Compound	Symmetry	System	Theory	Result
L10 TiGa	P4/mmm	(100) surface	DFT-r2SCAN	vacuum work function 4.49 eV
SnMgCu₂Se₄	#111	for T = 300 K	DFT-r2SCAN	intragranular κ_lat along the a axis (grain size 100 nm) 2.7 W/(m K); lattice thermal conductivity along the b axis within a single 100 nm grain 2.7 W/(m K); grain-interior phonon thermal conductivity parallel to c at 100 nm grain size 2.1 W/(m K)
Sr2PuO5	C2/c	-	r2SCAN shifted to the HSE06 gap	principal index of refraction at λ = 589 nm with vibration direction 7° from c 2.00; refractive index n along [010] at λ = 589 nm 2.05; refractive index nearly perpendicular to (100) at a wavelength of 589 nm 2.08
Sc₂PtS₄	#166	-	r2SCAN+rVV10	theoretical band gap 0.00 eV
AgCuK₄As₂	#12	-	r2SCAN+rVV10	frequency of the highest phonon mode 278 1/cm; frequency of the highest longitudinal optical (LO) mode at the Γ point 278 1/cm; average phonon frequency 115 1/cm; Debye temperature Θ_D based on the mean phonon frequency ⟨ω⟩ 220 K; max. phononic bandgap width 41 1/cm; zero-point energy correction 21.4 meV/atom
Bi₂PdRhBa	#11	-	r2SCAN+rVV10	ρ × λ (worst axis) 34.3 ×10⁻¹⁶ Ω m²
InRbS₂	#140	-	r2SCAN+rVV10 and r2SCAN	dimensionless Fröhlich coupling strength for electrons 1.10; stabilisation energy of the electron polaron 35 meV; electron polaron effective mass 0.37 m_e; hole polaron coupling constant (Froehlich alpha) 2.22; hole polaron binding energy 72 meV; polaron mass for holes 2.1 m_e
Be₄ZnTe₅	#82	(3 1 2) surface	r2SCAN+rVV10	surface energy γ 0.55 J/m²